Simulation summary

[DFT-r2SCAN] (1 1 0) Au4Mg5Ge surface (space group P4/mmm), 9.2-Å-thick slab: average nearest-neighbor distance = 2.794 Å, film thickness (nucleus to nucleus) = 7.156 Å, min. internuclear distance = 2.735 Å
[HISS] TiNbN (space group P4/nmm): lowest ω_opt(Γ) (< 0 if imaginary) = 134.6 cm-1
[r²SCAN+U] Mn2NaCl6 (space group C2/m): site-projected magnetic moment of Mn = 4.17 μB
[PBEsol+DMFT] (10-10) PdCo5 surface (space group P-3m1), 4.4-Å-thick slab: largest lasting magnetic moment of any d shell in the paramagnetic regime = 1.711 μB, max. instantaneous d moment = 1.913 μB, m*/m_band = 4.312
[DFT-r2SCAN] GaSm3C (space group Pm-3m): EFG tensor eigenvalue Vzz for Ga = 0.00 ×10²¹ V/m², EFG tensor eigenvalue Vzz for C = 0.00 ×10²¹ V/m²
[r²SCAN+D3(BJ)] PbZnTe2 (space group R3m), sheet, 3 layers: energy of cleavage = 0.27 J/m2
[DFT-r2SCAN] Heusler SnPd2Er: bare plasma frequency ωpl = 4.76 eV, rms band velocity at the Fermi level = 6.19 ×10⁵ m/s, product of electrical resistivity ρ and carrier mean free path λ = 14.1 ×10⁻¹⁶ Ω m²
[DFT-r2SCAN] AuV8Ta3 (space group P3m1): worst-axis ρ0λ = 67.2 ×10⁻¹⁶ Ω m²